[HSE06+SOC] SrSnTe2 (P4/mmm), holes: maximum power factor divided by relaxation time at 300 K with a Seebeck coefficient magnitude of at least 100 μV/K = 2.5 ×10¹⁰ W/(m K² s), maximum power factor divided by relaxation time at 600 K with a Seebeck coefficient magnitude of at least 100 μV/K = 44 ×10¹⁰ W/(m K² s), maximum power factor divided by relaxation time at 900 K with a Seebeck coefficient magnitude of at least 100 μV/K = 86 ×10¹⁰ W/(m K² s)
[PET-OMAD-S+D3(BJ) (machine-learned potential)] Al2Ga3InP6 (C222, No. 21): enthalpy of formation = -0.37 eV atom⁻¹
[HSE06 hybrid DFT] LaAlO3 glass, N_O defect (remark: this method failed its lab check; a learned potential made the glass): CTL standard deviation across sites, (+1/0), relative to E_VBM = 0.56 eV, CTL standard deviation across sites, (0/-1), relative to E_VBM = 0.17 eV, CTL standard deviation across sites, (+1/-1), relative to E_VBM = 0.25 eV
[r2SCAN+rVV10] cubic ScAl3(110)/cubic antiperovskite Ca3PN(110) junction (remark: this method failed a lab check: work of separation): interface separation energy = 1.56 J/m2
[HSE06 hybrid DFT] CuPaS4Sr (P21/m, No. 11): calculated band-gap energy = 1.31 eV
[N12] MoNi14V (Imm2, No. 44) (remark: doubtful: it includes the strain energy of another functional's geometry): enthalpy of formation = -0.06 eV atom⁻¹
[r2SCAN+SOC] Cr3Ni2Rh3 (Immm, No. 71): MAE/V = 0.71 MJ/m³, anisotropy energy E_ani = 0.15 meV per magnetic atom
[r2SCAN+rVV10] C14H14Cl2N2O4Zn (C2/c, No. 15): per-atom electron population of the occupied C(2p) states = 2.7, occupied C 2p band center relative to the valence band maximum = -4.68 eV, per-atom electron population of the occupied O(2p) states = 4.7, occupied O 2p band center relative to the valence band maximum = -3.80 eV, per-atom electron population of the occupied Cl(3p) states = 5.7, occupied Cl 3p band center relative to the valence band maximum = -1.92 eV
[r2SCAN meta-GGA] (110)-oriented Hf2O7Sr3 surface (Ccce, No. 68), terminated by O (out of SrO2) over SrO (out of SrO2) and HfO: filled surface-state level above Ev = 0.35 eV, unoccupied surface-state position below the conduction band edge = 0.63 eV, directionally averaged tensile surface stress = 0.3 N/m
[r2SCAN meta-GGA] Cu3Sc (Pmmn, No. 59): average energy of a set of vacancies = 1.01 eV
[rVV10] gold(II) fluoride (Cmce, No. 64), +1% uniaxial strain parallel to [001]: near-Fermi-level density of states (DOS, window half-width ≈ 0.2 eV) = 0.530 states/eV per atom, total energy per atom referenced to zero strain = 0.096 meV atom⁻¹, uniaxial stress σ (positive in tension) = 0.211 GPa
[r2SCAN meta-GGA] O9Sr4V2 (P-3c1, No. 165): density = 4.66 g/cm3
[r2SCAN meta-GGA] Gd5In3O (I4/mcm, No. 140): average Bader charge of Gd = 1.38 e, average Bader charge of In = -1.83 e, average Bader charge of O = -1.42 e
[r2SCAN meta-GGA] Ti2PtC (R-3m): Ti 3d projected DOS at the Fermi level (states/eV per Ti atom) = 0.79, Pt 5d projected DOS at the Fermi level (states/eV per Pt atom) = 0.30, C 2p projected DOS at the Fermi level (states/eV per C atom) = 0.069
[DFT (PBEsol)] AsBiN2Sr6 (Fm-3m, No. 225), constrained to the Sr6N2BiSb lattice: hole eff. mass (directional harmonic avg.) = 0.134 m_0
[DFT (PBEsol)] V4W5 (I4/mmm, No. 139): calculated band-gap energy = 0.00 eV